Computed values

According to r2SCAN with HSE06 band edges, V_S in tetragonal Cu2BeSiS4 in I-42m, No. 121 (optimal growth conditions for forming the defect) has a formation energy E_f of the defect with charge +2 for a Fermi level at the top of the valence band of 1.71 eV, a formation energy E_f of the defect with charge +1 for a Fermi level at the top of the valence band of 2.51 eV, a formation energy E_f of the defect with charge 0 for a Fermi level at the top of the valence band of 1.85 eV, a formation energy E_f of the defect with charge -1 for a Fermi level at the top of the valence band of 3.61 eV and a formation energy E_f of the defect with charge -2 for a Fermi level at the top of the valence band of 5.69 eV.

At the r2SCAN with HSE06 band edges level, V_In in orthorhombic BaCu3InS4 in Ama2, No. 40 (optimal growth conditions for forming the defect) shows a formation energy E_f of the defect with charge -3 for a Fermi level at the top of the valence band of 4.03 eV.

At the r2SCAN with HSE06 band edges level, O vacancy in Hg6Si2O7 in C2/m (site 4i at 0.19 0 0.88, in equilibrium with the phases into which the crystal would decompose) (remark: further charges may be stable) shows a formation energy E_f of the defect with charge +2 for a Fermi level at the top of the valence band of 1.10 eV, a formation energy E_f of the defect with charge +1 for a Fermi level at the top of the valence band of 2.19 eV, a formation energy E_f of the defect with charge 0 for a Fermi level at the top of the valence band of 2.67 eV and a formation energy E_f of the defect with charge -2 for a Fermi level at the top of the valence band of 7.01 eV.

At the r2SCAN with HSE06 band edges level, Ce_Zr in reidite (zirconium orthosilicate) in I41/a, No. 88 (optimal growth conditions for forming the defect) shows a formation energy E_f of the defect with charge 0 for a Fermi level at the top of the valence band of 0.74 eV and a formation energy E_f of the defect with charge -1 for a Fermi level at the top of the valence band of 4.45 eV.

According to r2SCAN with HSE06 band edges, H_i in tetragonal Cu2AlBS4 in I-4, No. 82 (optimal growth conditions for forming the defect) has a formation energy E_f of the defect with charge +1 for a Fermi level at the top of the valence band of 0.90 eV, a formation energy E_f of the defect with charge 0 for a Fermi level at the top of the valence band of 2.20 eV and a formation energy E_f of the defect with charge -1 for a Fermi level at the top of the valence band of 3.28 eV.

At the r2SCAN with HSE06 band edges level, H_i in okayamalite (Ca2SiB2O7) (optimal growth conditions for forming the defect) shows a formation energy E_f of the defect with charge +1 for a Fermi level at the top of the valence band of -1.86 eV and a formation energy E_f of the defect with charge -1 for a Fermi level at the top of the valence band of 6.68 eV.

At the r2SCAN+rVV10 with HSE06 band edges level, O_N in rhombohedral ZrNBr (zirconium nitride bromide) in R-3m, No. 166 (optimal growth conditions for forming the defect) (remark: further charges may be stable) shows a formation energy E_f of the defect with charge +1 for a Fermi level at the top of the valence band of -2.35 eV.

At the r2SCAN with HSE06 band edges level, Be on B's site in Ag2GaBO4 in I-4 (in equilibrium with the phases into which the crystal would decompose) (remark: further charges may be stable) shows a formation energy E_f of the defect with charge 0 for a Fermi level at the top of the valence band of 0.70 eV and a formation energy E_f of the defect with charge -1 for a Fermi level at the top of the valence band of 1.90 eV.